DFT results

At the DFT (r2SCAN) level, K2Ac2RhO7 (R-3c, no. 167) shows a Rh–O nearest-neighbor distance of 1.93 Å, an Ac–O nearest-neighbor distance of 2.33 Å and a K–O nearest-neighbor distance of 2.73 Å. According to DFT (r2SCAN), Rb2Cr2NpS6 (C2/m, no. 12) has a Cr–S nearest-neighbor distance of 2.45 Å, a Np–S nearest-neighbor distance of 2.68 Å and a Rb–S nearest-neighbor distance of 3.25 Å. According to r2SCAN+rVV10, BaAu2GeSe2S2 (C2, no. 5) has a Ge–S nearest-neighbor distance of 2.24 Å, an Au–S nearest-neighbor distance of 2.33 Å, a Ge–Se nearest-neighbor distance of 2.38 Å and a Ba–S nearest-neighbor distance of 3.32 Å. At the r2SCAN+rVV10 level, CuHgMnSnSe4 (I-4, no. 82) shows a Cu–Se nearest-neighbor distance of 2.40 Å, a Mn–Se nearest-neighbor distance of 2.51 Å, a Hg–Se nearest-neighbor distance of 2.68 Å and a Sn–Se nearest-neighbor distance of 2.72 Å. According to DFT (r2SCAN), Sr2AgZn (P4/mmm, no. 123) has a Sr–Zn nearest-neighbor distance of 3.36 Å and a Sr–Ag nearest-neighbor distance of 3.38 Å. According to DFT (r2SCAN), Ba2AgZn3Al4 (P-4m2, no. 115) has an Ag–Al nearest-neighbor distance of 2.64 Å, a Zn–Al nearest-neighbor distance of 2.64 Å and a Ba–Zn nearest-neighbor distance of 3.48 Å. At the DFT (r2SCAN) level, EuAsO2Br (P21/m, no. 11) shows an As–O nearest-neighbor distance of 1.76 Å, a Eu–O nearest-neighbor distance of 2.47 Å and a Eu–Br nearest-neighbor distance of 3.05 Å. At the DFT (r2SCAN) level, Sr2ScTaO6 (P21/c) shows a Ta–O nearest-neighbor distance of 1.99 Å, a Sc–O nearest-neighbor distance of 2.10 Å and a Sr–O nearest-neighbor distance of 2.54 Å. According to DFT (r2SCAN), Zr8CN2 (C2/m, no. 12) has a Zr–N nearest-neighbor distance of 2.20 Å and a Zr–C nearest-neighbor distance of 2.26 Å. According to DFT (r2SCAN), Ca2Ni2RhGe2 (Pmma, no. 51) has a Ni–Ge nearest-neighbor distance of 2.37 Å, a Rh–Ge nearest-neighbor distance of 2.51 Å, a Ca–Ni nearest-neighbor distance of 2.77 Å and a Ca–Ge nearest-neighbor distance of 3.05 Å. At the DFT (r2SCAN) level, Hf4Zn2Al5 (P2/m, no. 10) shows a Zn–Zn nearest-neighbor distance of 2.53 Å, a Zn–Al nearest-neighbor distance of 2.64 Å, an Al–Al nearest-neighbor distance of 2.72 Å and a Hf–Zn nearest-neighbor distance of 2.83 Å. According to DFT (r2SCAN), Ba2Sr6Ca3 (R-3m, no. 166) has a Sr–Ca nearest-neighbor distance of 4.13 Å, a Ba–Ba nearest-neighbor distance of 4.26 Å and a Sr–Sr nearest-neighbor distance of 4.26 Å. At the DFT (r2SCAN) level, LaPtAuCd2 (I4mm, no. 107) shows a Pt–Au nearest-neighbor distance of 2.70 Å, a Pt–Cd nearest-neighbor distance of 2.84 Å and a La–Pt nearest-neighbor distance of 3.16 Å. At the DFT (r2SCAN) level, Rh5Pt3 (P4/mmm) shows a Rh–Rh nearest-neighbor distance of 2.65 Å and a Pt–Pt nearest-neighbor distance of 2.72 Å. According to r2SCAN+rVV10, Tl3UGe2Se6 (C2/m, no. 12) has a U–Se nearest-neighbor distance of 2.75 Å, a Ge–Se nearest-neighbor distance of 2.81 Å and a Tl–Se nearest-neighbor distance of 3.25 Å. At the r2SCAN+rVV10 level, Cs2AgSbCl6 double perovskite (Fm-3m) shows a Sb–Cl nearest-neighbor distance of 2.64 Å, an Ag–Cl nearest-neighbor distance of 2.67 Å and a Cs–Cl nearest-neighbor distance of 3.75 Å. According to DFT (r2SCAN), Sc3NiAl2 (P4/mmm, no. 123) has a Sc–Ni nearest-neighbor distance of 2.74 Å and a Sc–Al nearest-neighbor distance of 2.92 Å. According to r2SCAN+U, La2MgMoO6 (P-1) has a Mo–O nearest-neighbor distance of 2.00 Å, a Mg–O nearest-neighbor distance of 2.05 Å and a La–O nearest-neighbor distance of 2.39 Å. According to r2SCAN+U, Li4MnCr3O8 (C2/m) has a Mn–O nearest-neighbor distance of 1.95 Å, a Cr–O nearest-neighbor distance of 1.99 Å and a Li–O nearest-neighbor distance of 2.04 Å. According to DFT (r2SCAN), MgZn3S4 (Pm) has a Zn–S nearest-neighbor distance of 2.32 Å and a Mg–S nearest-neighbor distance of 2.41 Å. At the DFT (r2SCAN) level, CoGa3 (Pnma) shows a Co–Ga nearest-neighbor distance of 2.41 Å. At the r2SCAN+rVV10 level, BaBi5 (Immm, no. 71) shows a Bi–Bi nearest-neighbor distance of 3.05 Å and a Ba–Bi nearest-neighbor distance of 3.56 Å. According to DFT (r2SCAN), Y3Pd4Ge6 (P21/m) has a Pd–Ge nearest-neighbor distance of 2.39 Å and an Y–Ge nearest-neighbor distance of 3.02 Å. According to DFT (r2SCAN), Gd3YAu4 (Pmm2) has a Gd–Au nearest-neighbor distance of 3.01 Å, an Au–Au nearest-neighbor distance of 3.02 Å and an Y–Au nearest-neighbor distance of 3.03 Å. According to DFT (r2SCAN), K2AgH3 (Cmce, no. 64) has an Ag–H nearest-neighbor distance of 1.84 Å and a K–H nearest-neighbor distance of 2.73 Å. According to DFT (r2SCAN), SrRhPdSnSb (P4/nmm, no. 129) has a Rh–Sb nearest-neighbor distance of 2.63 Å, a Pd–Sb nearest-neighbor distance of 2.66 Å, a Pd–Sn nearest-neighbor distance of 2.73 Å and a Sr–Pd nearest-neighbor distance of 3.43 Å. According to DFT (r2SCAN), Ti4CoSi (P4/mcc, no. 124) has a Co–Co nearest-neighbor distance of 2.49 Å, a Si–Si nearest-neighbor distance of 2.49 Å and a Ti–Co nearest-neighbor distance of 2.52 Å. At the DFT (r2SCAN) level, ZrCrNi4 (F-43m, no. 216) shows a Ni–Ni nearest-neighbor distance of 2.37 Å, a Cr–Ni nearest-neighbor distance of 2.80 Å and a Zr–Ni nearest-neighbor distance of 2.80 Å. At the DFT (r2SCAN) level, In6Sn8S19 (P1, no. 1) shows a Sn–S nearest-neighbor distance of 2.50 Å and an In–S nearest-neighbor distance of 2.53 Å. According to DFT (r2SCAN), AgAuGa2O4 (P-6m2, no. 187) has a Ga–O nearest-neighbor distance of 1.99 Å, an Au–O nearest-neighbor distance of 2.09 Å and an Ag–O nearest-neighbor distance of 2.10 Å. According to DFT (r2SCAN), BaO3 (Aea2, no. 41) has an O–O nearest-neighbor distance of 1.45 Å and a Ba–O nearest-neighbor distance of 2.69 Å. At the DFT (r2SCAN) level, YPdSi3 (P2/m) shows a Si–Si nearest-neighbor distance of 2.34 Å, a Pd–Si nearest-neighbor distance of 2.37 Å and an Y–Pd nearest-neighbor distance of 3.07 Å.